Ba2MnNbO6 (#15)
functional: r2SCAN+U
per-axis rms displacement of Ba atoms from equilibrium at 298 K: 0.074 angstrom
per-axis rms displacement of Mn atoms from equilibrium at 298 K: 0.061 angstrom
per-axis rms displacement of Nb atoms from equilibrium at 298 K: 0.056 angstrom
per-axis rms displacement of O atoms from equilibrium at 298 K: 0.081 angstrom

barium hexagallate (BaGa12O19) (#186)
functional: r²SCAN
per-axis rms displacement of Ba atoms from equilibrium at 298 K: 0.072 angstrom
per-axis rms displacement of Ga atoms from equilibrium at 298 K: 0.064 angstrom
per-axis rms displacement of O atoms from equilibrium at 298 K: 0.069 angstrom

strontium yttrate (SrY2O4) (#227)
functional: r²SCAN
per-axis rms displacement of Sr atoms from equilibrium at 298 K: 0.081 angstrom
per-axis rms displacement of Y atoms from equilibrium at 298 K: 0.071 angstrom
per-axis rms displacement of O atoms from equilibrium at 298 K: 0.083 angstrom

CsCr5S8 (#12)
functional: r²SCAN
per-axis rms displacement of Cs atoms from equilibrium at 298 K: 0.129 angstrom
per-axis rms displacement of Cr atoms from equilibrium at 298 K: 0.075 angstrom
per-axis rms displacement of S atoms from equilibrium at 298 K: 0.079 angstrom

Sr2CaF6 (#71)
functional: r²SCAN
per-axis rms displacement of Sr atoms from equilibrium at 298 K: 0.081 angstrom
per-axis rms displacement of Ca atoms from equilibrium at 298 K: 0.085 angstrom
per-axis rms displacement of F atoms from equilibrium at 298 K: 0.100 angstrom

La2YSbO7 (#74)
functional: r²SCAN
per-axis rms displacement of La atoms from equilibrium at 298 K: 0.081 angstrom
per-axis rms displacement of Y atoms from equilibrium at 298 K: 0.064 angstrom
per-axis rms displacement of Sb atoms from equilibrium at 298 K: 0.053 angstrom
per-axis rms displacement of O atoms from equilibrium at 298 K: 0.084 angstrom

iron(III) oxyfluoride (FeOF) (#31)
functional: r2SCAN+U
per-axis rms displacement of Fe atoms from equilibrium at 298 K: 0.069 angstrom
per-axis rms displacement of O atoms from equilibrium at 298 K: 0.080 angstrom
per-axis rms displacement of F atoms from equilibrium at 298 K: 0.094 angstrom

NiGa2O4 (P4122)
functional: r2SCAN+U
per-axis rms displacement of Ni atoms from equilibrium at 298 K: 0.061 angstrom
per-axis rms displacement of Ga atoms from equilibrium at 298 K: 0.059 angstrom
per-axis rms displacement of O atoms from equilibrium at 298 K: 0.066 angstrom

ZnO (F-43m)
functional: r²SCAN
per-axis rms displacement of Zn atoms from equilibrium at 298 K: 0.087 angstrom
per-axis rms displacement of O atoms from equilibrium at 298 K: 0.084 angstrom

CaSc2Se4 (#10)
functional: r2SCAN+rVV10
per-axis rms displacement of Ca atoms from equilibrium at 298 K: 0.097 angstrom
per-axis rms displacement of Sc atoms from equilibrium at 298 K: 0.091 angstrom
per-axis rms displacement of Se atoms from equilibrium at 298 K: 0.089 angstrom

tristrontium aluminate (Sr3Al2O6) (#139)
functional: r²SCAN
per-axis rms displacement of Sr atoms from equilibrium at 298 K: 0.069 angstrom
per-axis rms displacement of Al atoms from equilibrium at 298 K: 0.062 angstrom
per-axis rms displacement of O atoms from equilibrium at 298 K: 0.077 angstrom

Sr4CaF10 (I4/m)
functional: r²SCAN
per-axis rms displacement of Sr atoms from equilibrium at 298 K: 0.081 angstrom
per-axis rms displacement of Ca atoms from equilibrium at 298 K: 0.086 angstrom
per-axis rms displacement of F atoms from equilibrium at 298 K: 0.100 angstrom

SrZrSi3O9 (#188)
functional: r²SCAN
per-axis rms displacement of Sr atoms from equilibrium at 298 K: 0.104 angstrom
per-axis rms displacement of Zr atoms from equilibrium at 298 K: 0.069 angstrom
per-axis rms displacement of Si atoms from equilibrium at 298 K: 0.068 angstrom
per-axis rms displacement of O atoms from equilibrium at 298 K: 0.092 angstrom

RbCaAs (#129)
functional: r2SCAN+rVV10
per-axis rms displacement of Rb atoms from equilibrium at 298 K: 0.185 angstrom
per-axis rms displacement of Ca atoms from equilibrium at 298 K: 0.117 angstrom
per-axis rms displacement of As atoms from equilibrium at 298 K: 0.118 angstrom

CsCl-type HfRh
functional: r²SCAN
per-axis rms displacement of Hf atoms from equilibrium at 298 K: 0.079 angstrom
per-axis rms displacement of Rh atoms from equilibrium at 298 K: 0.125 angstrom

KScS2 (R-3m)
functional: r²SCAN
per-axis rms displacement of K atoms from equilibrium at 298 K: 0.116 angstrom
per-axis rms displacement of Sc atoms from equilibrium at 298 K: 0.087 angstrom
per-axis rms displacement of S atoms from equilibrium at 298 K: 0.087 angstrom

Mn3AlC (#221)
functional: r²SCAN
per-axis rms displacement of Mn atoms from equilibrium at 298 K: 0.076 angstrom
per-axis rms displacement of Al atoms from equilibrium at 298 K: 0.081 angstrom
per-axis rms displacement of C atoms from equilibrium at 298 K: 0.067 angstrom

gamma-tantalum oxide nitride
functional: r²SCAN
per-axis rms displacement of Ta atoms from equilibrium at 298 K: 0.057 angstrom
per-axis rms displacement of O atoms from equilibrium at 298 K: 0.088 angstrom
per-axis rms displacement of N atoms from equilibrium at 298 K: 0.072 angstrom

ordered Mg0.5Hg0.5S (#8)
functional: r²SCAN
per-axis rms displacement of Mg atoms from equilibrium at 298 K: 0.135 angstrom
per-axis rms displacement of Hg atoms from equilibrium at 298 K: 0.181 angstrom
per-axis rms displacement of S atoms from equilibrium at 298 K: 0.134 angstrom

2H-copper(I) gallium oxide (#194)
functional: r²SCAN
per-axis rms displacement of Cu atoms from equilibrium at 298 K: 0.097 angstrom
per-axis rms displacement of Ga atoms from equilibrium at 298 K: 0.063 angstrom
per-axis rms displacement of O atoms from equilibrium at 298 K: 0.068 angstrom